Calculated properties

Tl$_{6}$Te$_{3}$S (P2$_{1}$/c) by r²SCAN → unit-cell volume 769.4 Å³, number of formula units Z 2
Y$_{8}$Zn$_{2}$Ga (C2/m) by r²SCAN → conventional cell volume (Z = 2) 602.6 Å³
AgBO2 (I-42d) by r2SCAN+D4 → cell volume V 146.8 Å³, number of formula units Z 4
W2Zr2S5Se3 (P3m1) by rev-vdW-DF2 → volume of the unit cell 253.2 Å³, number of formula units Z 1, volume per atom 21.10 Å³
Fe$_{3}$Pt$_{2}$Ni$_{3}$ (Pmmm) by EAM (force field) → conventional cell volume (Z = 1) 93.28 Å³, volume per atom 11.66 Å³
ordered PbS$_{0.2}$Se$_{0.6}$Te$_{0.2}$ (R3m) by r²SCAN → unit cell volume (hexagonal axes, 30 atoms) 896.5 Å³
Gd$_{2}$RhPd$_{3}$Sn$_{2}$ (R3m) by PBE → cell volume V (hexagonal axes, 24 atoms) 473.3 Å³, volume per atom 19.72 Å³
CdCl2-type CoCl2 (R-3m) by r2SCAN+D3 (remark: D3 may have made this false) → volume of the conventional unit cell (hexagonal axes, 9 atoms) 185.3 Å³
SnSi$_{5}$As$_{8}$ (Pm) by r2SCAN+SOC → cell volume V 336.4 Å³, number of formula units Z 1
BaNiSTe (Pmm2) by PET-OMat-S (machine-learned potential) → volume of the conventional unit cell (8 atoms) 210.0 Å³
HfVS4 (P-4m2) by SevenNet-0 (machine-learned potential) (remark: doubtful) → unit-cell volume 107.2 Å³, number of formula units Z 1, volume per atom 17.86 Å³
WMoIr2Ni4 (Amm2, #38) by PBEsol → cell volume V 201.3 Å³, number of formula units Z 2, volume per atom 12.58 Å³
Sr3Sn5 (Cmcm) by PBE → conventional cell volume (Z = 4) 1028 Å³
Mg6GaSn (P4/mmm) by SevenNet-0 (machine-learned potential) → unit cell volume (Z = 1) 173.7 Å³
Y$_{4}$AgHg$_{2}$In (R$\bar{3}$m) by r²SCAN → unit cell volume (hexagonal axes) 609.3 Å³, number of atoms in the cell 24, volume per atom 25.39 Å³
FeCo$_{5}$Pd$_{2}$ (P3m1) by EAM (force field) → cell volume V 98.09 Å³, number of atoms in the cell 8, volume per atom 12.26 Å³
GeTiO3 (P4mm) by SevenNet-l3i5 (machine-learned potential) → unit cell volume 67.87 Å³, number of formula units Z 1
PdCu$_{5}$ (C2/m) by PET-MAD-S 1.6 (machine-learned potential) → conventional cell volume (12 atoms) 146.0 Å³
TaRh$_{2}$Ni (P4/mmm) by HSE12s → unit-cell volume (Z = 1) 53.80 Å³
ZrFeAuIn (P4mm) by PBE → unit-cell volume 73.38 Å³, number of formula units Z 1
K$_{4}$WO$_{4}$Te (P3m1) by r2SCAN+rVV10 → unit cell volume (Z = 1) 246.0 Å³
Sc$_{4}$BiTe$_{3}$ (Pmmm) by PBEsol → unit cell volume 199.4 Å³, number of formula units Z 1
InAl3SbAs3 (P3m1) by LDA → volume of the unit cell 199.6 Å³, number of atoms in the cell 8
BaCaN4 (C2) by HSE06 → unit-cell volume 188.0 Å³, number of atoms in the cell 12, volume per atom 15.66 Å³